compound; symmetry; functional; bulk modulus [GPa]; measured
Cu3Ti2Ta2O12; Pn-3; r²SCAN+U; 234; -
IrZr2Si2; P4/mbm; r2SCAN meta-GGA; 187; -
AgBaP; P63/mmc; r²SCAN+rVV10; 59; -
BaCa2WN4; Pmn21; r2SCAN meta-GGA; 82; -
CuZrAs2; P4/nmm; r2SCAN meta-GGA; 121; -
InAu5Cu6; Cmmm; r2SCAN meta-GGA; 146; -
Sr2O2F2; C2/m; r2SCAN meta-GGA; 77; -
full-Heusler TiCo2Si; -; r2SCAN meta-GGA; 218; -
CuIrHf4; P4/mmm; r2SCAN meta-GGA; 147; -
ZnPd5Se; P4/mmm; r2SCAN meta-GGA; 152; -
ZrTeSe; P3m1; r²SCAN+rVV10; 30; -
Sc(OH)Br2·5H2O; P-1; r²SCAN+rVV10; 23; -
TiMnAgS4; Imma; MACE-MPA-0 (machine-learned potential); 68; -
sphene (calcium titanium silicate); C2/c; revPBE, Reuss's bound, as under hydrostatic pressure; 109; bulk modulus 131.4 GPa (titanite structure, A2/a, isothermal, high-pressure phase, fit to data above 3.6 GPa, K' fixed at 4, high-pressure X-ray diffraction)
ScCu6Al6; Immm; r2SCAN meta-GGA; 129; -
NiLiH3; Pm-3m; r2SCAN meta-GGA; 98; -